Computed values

With r²SCAN, we obtain for TiTa5 in No. 11 a plasma frequency of 5.03 eV, an rms Fermi velocity ⟨v_F²⟩^(1/2) of 3.49 ×10⁵ m/s, an electrical resistivity times electron MFP of 7.50 ×10⁻¹⁶ Ω m², a lowest plasma frequency ωp of 4.87 eV, a maximum plasma energy ħω_p of 5.28 eV and a resistivity–mean free path product along the best axis of 7.00 ×10⁻¹⁶ Ω m².
Calculations on Ba4Al3Ge in No. 25 with r²SCAN yield a plasma frequency of 0.79 eV, an rms Fermi velocity ⟨v_F²⟩^(1/2) of 1.69 ×10⁵ m/s, an electrical resistivity times electron MFP of 151 ×10⁻¹⁶ Ω m², a lowest plasma frequency ωp of 0.64 eV, a maximum plasma energy ħω_p of 1.02 eV and a resistivity–mean free path product along the best axis of 107 ×10⁻¹⁶ Ω m².
With r²SCAN, we obtain for CaLaGa4 in No. 71 a plasma frequency of 2.51 eV, an rms Fermi velocity ⟨v_F²⟩^(1/2) of 3.68 ×10⁵ m/s, an electrical resistivity times electron MFP of 31.6 ×10⁻¹⁶ Ω m², a lowest plasma frequency ωp of 1.85 eV, a maximum plasma energy ħω_p of 3.10 eV and a resistivity–mean free path product along the best axis of 21.5 ×10⁻¹⁶ Ω m².
With r²SCAN, we obtain for CaPd4Zn2In in No. 166 a plasma frequency of 6.10 eV, an rms Fermi velocity ⟨v_F²⟩^(1/2) of 7.53 ×10⁵ m/s, an electrical resistivity times electron MFP of 10.3 ×10⁻¹⁶ Ω m², a lowest plasma frequency ωp of 5.35 eV, a maximum plasma energy ħω_p of 6.44 eV and a resistivity–mean free path product along the best axis of 9.42 ×10⁻¹⁶ Ω m².